| formula | space group | functional | calculated band-gap energy (incl. SOC) [eV] |
|---|---|---|---|
| HfMn | #221 | DFT (r2SCAN) | 0.00 |
| Ce5Tl3 | I4/mcm | DFT (r2SCAN) | 0.00 |